DFT results

r2SCAN+rVV10 run on V2MoSe2S4 [P3m1] finished: average net Bader charge per V atom = 1.53 e, average net Bader charge per Mo atom = 1.03 e, average net Bader charge per Se atom = -0.50 e, average net Bader charge per S atom = -0.77 e
r2SCAN run on VCu₂ [I4/mmm, No. 139] finished: average net Bader charge per V atom = 0.73 e, average net Bader charge per Cu atom = -0.36 e